Formula	Symmetry	Functional	Result
tetragonal ordered Ga0.5Al0.5Sb	I-42d, No. 122	HSE06	volume of the unit cell (16 atoms) 466.4 Å³
KAgZnS2	P2/c	AM05	volume of the unit cell (Z = 2) 242.8 Å³; volume per atom 24.28 Å³
hexagonal Al2(TeO3)3	P63/m, No. 176	r2SCAN	volume of the unit cell (Z = 2) 511.8 Å³
orthorhombic cadmium monosulfide	Pmmn, No. 59	PET-OMat-S (machine-learned potential)	volume of the unit cell (Z = 6) 344.1 Å³
Sr2NiAl2Ga	P-6m2	MACE-MPA-0 (machine-learned potential)	volume of the unit cell 153.1 Å³; number of atoms in the cell 6; volume per atom 25.52 Å³
orthorhombic HfSn2SiO8	Pmm2, No. 25	HSE06	volume of the unit cell (24 atoms) 265.7 Å³
rhombohedral Pt3Sn2Pb	R32, No. 155	PBEsol	volume of the unit cell (hexagonal axes) 743.0 Å³; number of atoms in the cell 36
monoclinic rubidium trichlorostannate	P21/m, No. 11	PBEsol	volume of the unit cell (Z = 2) 320.9 Å³
orthorhombic KCuZrTe3	Cmcm, No. 63	r2SCAN	volume of the unit cell (24 atoms) 715.2 Å³; volume per atom 29.80 Å³
Al4Te5S	Cm	HSE06	volume of the unit cell 658.5 Å³; number of formula units Z 2
Ag2InAlSe4	Ama2	PBEsol	volume of the unit cell 824.0 Å³; number of formula units Z 4; volume per atom 25.75 Å³
monoclinic Mg2ZrSnN4	P2/m, No. 10	PET-OMat-S (machine-learned potential)	volume of the unit cell 92.89 Å³; number of atoms in the cell 8
cubic palladous oxide	Fm-3m, No. 225	MACE-MPA-0 (machine-learned potential)	volume of the unit cell (Z = 4) 92.30 Å³
orthorhombic CeThOsIr	Amm2, No. 38	r2SCAN	volume of the unit cell (Z = 2) 179.0 Å³; volume per atom 22.37 Å³
HgTe	F-43m	LDA	volume of the unit cell 266.4 Å³; number of formula units Z 4
monoclinic Ag3Ge2	C2/m, No. 12	r2SCAN	volume of the unit cell (Z = 8) 812.4 Å³
hexagonal ZnHgSb	P63mc, No. 186	PBEsol	volume of the unit cell (Z = 2) 142.0 Å³
orthorhombic CsCrTiCl6	Imma, No. 74	PBE	volume of the unit cell (Z = 4) 1054 Å³
tetragonal HfTiZr6Pd4	I4mm, No. 107	PET-OMAD-S (machine-learned potential)	volume of the unit cell 453.7 Å³; number of formula units Z 2; volume per atom 18.91 Å³
tetragonal Nb2RuFe	P4/mmm, No. 123	MACE-MPA-0 (machine-learned potential)	volume of the unit cell (4 atoms) 61.39 Å³
MnCoRh4Ga2	P4/mmm	r2SCAN	volume of the unit cell (Z = 1) 107.4 Å³
tetragonal BaIr2BAs	I4mm, No. 107	PET-OMAD-S (machine-learned potential)	volume of the unit cell (Z = 2) 190.0 Å³
YTiO2S	P4/mmm	PBE	volume of the unit cell (5 atoms) 73.26 Å³; volume per atom 14.65 Å³
tetragonal LuScCu2O2Te2	P4mm, No. 99	HSE06	volume of the unit cell (8 atoms) 140.2 Å³; volume per atom 17.52 Å³
monoclinic Ce4Mn4O11	Pm, No. 6	r²SCAN+U	volume of the unit cell (Z = 1) 249.7 Å³
trigonal TaSiGe	P3112, No. 151	HSE06	volume of the unit cell 136.4 Å³; number of atoms in the cell 9; volume per atom 15.15 Å³
tetragonal ZrPt4Hg4	I4/mmm, No. 139	r2SCAN	volume of the unit cell 330.3 Å³; number of atoms in the cell 18
monoclinic In3Ga2AlP6	C2, No. 5	GFN1-xTB (tight binding)	volume of the unit cell 573.5 Å³; number of atoms in the cell 24; volume per atom 23.90 Å³
tetragonal SrPbHf2O6	P4/mmm, No. 123	MACE-MPA-0 (machine-learned potential)	volume of the unit cell 142.8 Å³; number of atoms in the cell 10
hexagonal niobium monoselenide	P-6m2, No. 187	r2SCAN	volume of the unit cell 35.68 Å³; number of atoms in the cell 2
monoclinic CoPtGa2Te6	P21/m, No. 11	r²SCAN+rVV10	volume of the unit cell 1090 Å³; number of atoms in the cell 40
rhombohedral MnZrTe3	R-3, No. 148	r²SCAN+rVV10	volume of the unit cell (hexagonal axes, 30 atoms) 860.7 Å³